Computed values

When Mn₂V₃W(PO₄)₆ in #1 is calculated with r2SCAN+U, the hole effective mass at 5° from [110] is 6.8 m_e and the hole effective mass at 5° from [011] is 8.2 m_e.
When Na5GeP3 in P21/c is calculated with r²SCAN, the hole effective mass along b is 1.7 m_e, the valence-band hole effective mass at an angle of 6° to the reciprocal axis c* is 1.8 m_e and the mh* (6° from a) is 5.0 m_e.